DFT results

According to r2SCAN+rVV10, tetratitanium heptaoxide in #2 (remark: in its own antiferromagnetic order) has a magnetic moment per formula unit of 0.00 μB.
At the r2SCAN+U level, VP2O7 in Pbca shows a magnetic moment per formula unit of 1.0 μB.
According to r2SCAN+rVV10, HgAuSI in Pccm has a magnetic moment per formula unit of 0.00 μB.
At the HSE level, Ho5Pt2Te2 in #63 (remark: 4f moments left out) shows a magnetic moment per formula unit of 0.00 μB.
At the GGA-PBEsol level, RhCo3 in #123 (remark: another spin order may be lower) shows a magnetic moment per formula unit of 5.52 μB.
According to vdW-DF-cx, KEuSiS4 in #4 has a magnetic moment per formula unit of 6.00 μB.
According to r²SCAN, Ra2LuPuO6 in Fm-3m has a magnetic moment per formula unit of 0.00 μB.
At the r²SCAN level, NiAu17In9Sn9 in #157 shows a magnetic moment per formula unit of 0.00 μB.
According to r2SCAN+rVV10, In31Bi29O in #1 has a magnetic moment per formula unit of 0.00 μB.
According to r²SCAN, Bi8Ge3O18 in #1 has a magnetic moment per formula unit of 0.00 μB.
At the GGA-PBEsol level, FeCo4Ge3 in P4/mmm (remark: another spin order may be lower) shows a magnetic moment per formula unit of 6.76 μB.
According to r²SCAN, ScZrN2 in #123 has a magnetic moment per formula unit of 0.00 μB.
At the DFT-LDA level, Ba4Fe in #221 (remark: another spin order may be lower) shows a magnetic moment per formula unit of 1.84 μB.
According to r²SCAN, Ta4Nb4Re in #12 has a magnetic moment per formula unit of 0.00 μB.
According to HSE, FeCo3Mn4 in Im-3m (remark: another spin order may be lower) has a magnetic moment per formula unit of 23.54 μB.
According to r²SCAN, tetrapalladium sulfide in #114 has a magnetic moment per formula unit of 0.00 μB.
At the r²SCAN level, Mo4Cr3WMn4Al4 in #215 (remark: doubtful: the cell isn't fully relaxed; another spin order may be lower) shows a magnetic moment per formula unit of 9.91 μB.
At the GGA-PBEsol level, CrInF5 in #71 (remark: other calculations of this phase find no net moment) shows a magnetic moment per formula unit of 4.00 μB.
At the r2SCAN+rVV10 level, Nb2Re2STe7 in #156 (remark: doubtful: the cells may be in different spin or electronic states, so their differences needn't come from the stated change; another spin order may be lower) shows a magnetic moment per formula unit of 1.79 μB.
According to r²SCAN, CaNi2Ga3 in Cmcm has a magnetic moment per formula unit of 0.00 μB.
At the GGA-PBE level, Li2Pt in #191 shows a magnetic moment per formula unit of 0.00 μB.
According to r2SCAN+rVV10, Rb4EuI6 in #167 has a magnetic moment per formula unit of 7.00 μB.
According to DFT-LDA, manganese monosulfide in #136 has a magnetic moment per formula unit of 0.00 μB.
According to HSE, tungsten(IV) chloride in #12 has a magnetic moment per formula unit of 0.00 μB.
According to r²SCAN, Cs2TcI6 in #225 has a magnetic moment per formula unit of 0.00 μB.
According to GGA-PBEsol, Fe4IrAl5 in #123 (remark: another spin order may be lower) has a magnetic moment per formula unit of 2.55 μB.
According to r2SCAN+rVV10, La2Rh4Pb3 in #64 has a magnetic moment per formula unit of 0.00 μB.
According to r2SCAN+rVV10, K3LuI6 in R-3 has a magnetic moment per formula unit of 0.00 μB.
According to r²SCAN, strontium pyroniobate in #4 has a magnetic moment per formula unit of 0.00 μB.
According to DFT-LDA, YMn2GeSi in #107 (remark: other calculations of this phase find no net moment) has a magnetic moment per formula unit of 3.25 μB.
At the r²SCAN level, ScZr2Fe3 in #123 shows a magnetic moment per formula unit of 0.00 μB.
At the r2SCAN+U level, SrFeF4 in I4/mcm shows a magnetic moment per formula unit of 0.00 μB.